Calculated properties

With r²SCAN, we obtain for RhPt$_{6}$Zn [P4/mmm] an unscreened Drude plasma energy of 5.57 eV, a minimum principal-axis bare plasma energy ħω_p,min of 4.86 eV, a Q$_{LSP}$ (−ε′/ε″) at 633 nm of 0.70, a solar absorptance of an opaque sample of 27 %, a daylight transmittance of a 10 nm film of 16 % and a spectral extent of optical hyperbolicity of 0.00 eV.
Calculations on Zr$_{5}$CuBi$_{3}$ [P6$_{3}$/mcm] with r²SCAN yield an unscreened Drude plasma energy of 2.82 eV, a minimum principal-axis bare plasma energy ħω_p,min of 2.11 eV, a lowest volume plasmon energy E$_{p}$ of 16.92 eV, a solar absorptance of an opaque sample of 47 %, a daylight transmittance of a 10 nm film of 26 % and a spectral extent of optical hyperbolicity of 0.00 eV.
With r²SCAN, we obtain for PdAu [Pm-3m] an unscreened Drude plasma energy of 6.45 eV, a Q$_{LSP}$ (−ε′/ε″) at 633 nm of 0.66, a solar absorptance of an opaque sample of 34 %, a daylight transmittance of a 10 nm film of 30 % and an average interband dielectric loss factor ε″ over the 800–2500 nm band of 23.
With r²SCAN, we obtain for Y$_{2}$Ir$_{3}$CuAl$_{4}$ [P-4m2] an unscreened Drude plasma energy of 4.42 eV, a minimum principal-axis bare plasma energy ħω_p,min of 3.21 eV, a lowest volume plasmon energy E$_{p}$ of 16.27 eV, a Q$_{LSP}$ (−ε′/ε″) at 633 nm of 0.37, a solar absorptance of an opaque sample of 37 % and a daylight transmittance of a 10 nm film of 30 %.